Computed values

Within HSE06, the (10-10) facet of NiCu2Zn3 (P-3m1) (t_film = 7.1 Å) is found to have a mean density of states in a window of roughly ±0.2 eV centred on E_F of 0.287 states/eV per atom.

Zn8Al (I4/mmm) was studied in GGA-PBEsol, where its mean density of states in a window of roughly ±0.2 eV centred on E_F equals 0.286 states/eV per atom.